{"formula": "SrGa2Al4", "sg": "Cmmm", "xc": "r2SCAN", "states at the Fermi level per eV per atom of its element (Sr 4d)": 0.33, "states at the Fermi level per eV per atom of its element (Ga 4s)": 0.053, "states at the Fermi level per eV per atom of its element (Ga 4p)": 0.34, "states at the Fermi level per eV per atom of its element (Al 3p)": 0.23}
{"formula": "L10 VIr", "case": "+5.4% shear, axes [110] and [001]", "xc": "r2SCAN", "lowest optical phonon at the zone centre (negative if imaginary) [cm⁻¹]": 154.5}
{"formula": "NiGeO2", "sg": "P21/c", "xc": "r2SCAN+U", "density [g/cm³]": 5.01, "energy above competing phases [meV/atom]": 283}
{"formula": "ordered Ba0.5Ca1.5Ni", "sg": "C2/m", "xc": "r2SCAN+rVV10", "plasma frequency [eV]": 2.04, "rms Fermi velocity [×10⁵ m/s]": 2.75, "resistivity times mean free path [×10⁻¹⁶ Ω m²]": 35.6, "lowest plasma frequency [eV]": 1.95, "highest plasma frequency [eV]": 2.20, "resistivity times mean free path along best axis [×10⁻¹⁶ Ω m²]": 32.1}
{"formula": "carbon", "sg": "Fd-3m", "case": "Cl_{C}, 1-in-54 replacement", "xc": "SCAN", "remark": "doubtful", "net spin moment of the cell [μB]": 2.927}
{"formula": "LaAu2Sn3", "sg": "C2/m", "xc": "r2SCAN", "plasma frequency [eV]": 2.87, "rms Fermi velocity [×10⁵ m/s]": 5.15, "resistivity times mean free path [×10⁻¹⁶ Ω m²]": 32.5, "lowest plasma frequency [eV]": 2.39, "highest plasma frequency [eV]": 3.10, "resistivity times mean free path along best axis [×10⁻¹⁶ Ω m²]": 28.4}
{"formula": "ordered GaAs0.875P0.125", "sg": "F-43m", "case": "O_{P}", "xc": "HSE06", "transition level above valence band (+1/0) [eV]": 0.86, "transition level below conduction band (+1/0) [eV]": 0.63, "transition level above valence band (0/-1) [eV]": 1.16, "transition level below conduction band (0/-1) [eV]": 0.34}
{"formula": "Ba4Ti3O10", "sg": "I4/mmm", "xc": "r2SCAN shifted to the HSE06 gap", "refractive index at long wavelengths": 2.21, "electronic permittivity": 4.90, "refractive index at 589 nm": 2.30, "birefringence at long wavelengths": 0.031, "birefringence at 589 nm": 0.032, "Abbe number": 19}
{"formula": "CrTiSi3C5", "sg": "P3m1", "case": "-1% biaxial strain in the (0001) plane", "xc": "LDA", "largest spin moment on one atom [μB]": 1.759, "energy relative to the unstrained cell [meV/atom]": 3.171, "mean in-plane stress, positive in tension [GPa]": -4.677}
{"formula": "CuNb4Te2Se6", "sg": "C2/m", "xc": "r2SCAN+rVV10", "layer thickness between outermost nuclei [Å]": 10.13, "layer strain when freed [%]": 0.0, "layer spacing in the crystal [Å]": 13.23, "shortest contact between layers [Å]": 3.82}
{"formula": "Cr4SnTe8", "sg": "R-3m", "xc": "r2SCAN+rVV10", "net moment [μB per atom]": 0.84}
{"formula": "Pd5GaAs", "sg": "P4/mmm", "xc": "r2SCAN", "quadrupole coupling size (As) [MHz]": 1.86, "highest NQR line (As) [MHz]": 0.930}
{"formula": "Mo2As2P", "sg": "Cm", "xc": "AM05", "remark": "doubtful: it includes the strain energy of another functional's geometry", "energy of formation [eV per atom]": -0.36}
{"formula": "ZrPdZn2", "sg": "Cmcm", "xc": "r2SCAN", "permittivity at 633 nm (ε1)": -1.1, "permittivity at 633 nm (ε2)": 20}
{"formula": "Ti8ON7", "sg": "Fm-3m", "xc": "r2SCAN", "mean Bader charge (Ti) [e]": 1.80, "mean Bader charge (O) [e]": -1.45, "mean Bader charge (N) [e]": -1.85}
{"formula": "Co5RuAl6", "sg": "Cmmm", "xc": "r2SCAN", "field gradient Vzz (Ru) [×10²¹ V/m²]": -1.11, "field gradient's asymmetry (Ru)": 0.51, "quadrupole coupling size (Ru) [MHz]": 12.4, "highest NQR line (Ru) [MHz]": 3.55}
{"formula": "BaGaSb3", "sg": "Cc", "xc": "r2SCAN+rVV10", "shear modulus [GPa]": 11.4, "Young's modulus [GPa]": 30.5, "Poisson ratio": 0.34, "density [g/cm³]": 5.60, "hydrostatic bulk modulus [GPa]": 31.6, "universal anisotropy index": 2.8}
{"formula": "baddeleyite-type hafnia", "case": "(Sr_{Hf}–Ca_{Hf}) defect complex", "xc": "PBE0", "remark": "the host may rearrange around Ca_Hf–Sr_Hf(-1); the host may rearrange around Ca_Hf–Sr_Hf(-2)", "transition level above valence band (-1/-2) [eV]": 1.44}
{"formula": "Ba2YAg5S6", "sg": "C2/m", "case": "V_{Y}[0], yttrium chemical potential at its upper limit", "xc": "r2SCAN", "unrelaxed formation energy [eV]": 9.29}
{"formula": "Ho2NiB4O10", "sg": "P21/c", "xc": "r2SCAN+U shifted to the HSE06 gap", "refractive index at 589 nm (along b)": 1.82, "refractive index at 589 nm (at 42° from c)": 1.83, "refractive index at 589 nm (at 43° from a)": 1.86}
{"formula": "Ba2PtCuZn6", "sg": "R-3m", "xc": "r2SCAN", "mean Bader basin volume (Ba) [Å³]": 28.3, "mean Bader basin volume (Pt) [Å³]": 26.9, "mean Bader basin volume (Cu) [Å³]": 19.7, "mean Bader basin volume (Zn) [Å³]": 19.2}
{"formula": "LiSb3O8 (110) surface", "sg": "C2/c", "xc": "r2SCAN", "surface energy [J/m²]": 1.18}
{"formula": "La2WO6", "sg": "C2/c", "xc": "r2SCAN", "electron mass (at 25° from c) [m_e]": 2.6, "electron mass (at 23° from [101]) [m_e]": 5.8, "electron mass (along b) [m_e]": 13}
{"formula": "CaPtN", "sg": "P42/mmc", "xc": "r2SCAN", "energy of formation [eV per atom]": -0.84}